Task: estimate the Boltzmann equation in r2SCAN result for FeS2Zn (P-4m2) (temperature: 300).
Answer: ⟨Γ/ω⟩ (phonon BTE, r2SCAN, 300 K) 1.67 % and proportion of κL due to wave-like phonon tunnelling at 300 K (Boltzmann equation, r2SCAN) 0.48 %

Q: What does Boltzmann equation in r2SCAN give for wurtzite LiBr (P63mc)?
A: The ⟨Γ/ω⟩ (phonon BTE, r2SCAN, 300 K) is 3.54 %.

Task: estimate the Boltzmann equation in r2SCAN result for Ni2ScSi2 (I4/mmm) (temperature: 300).
Answer: ⟨Γ/ω⟩ (phonon BTE, r2SCAN, 300 K) 1.17 % and proportion of κL due to wave-like phonon tunnelling at 300 K (Boltzmann equation, r2SCAN) 0.91 %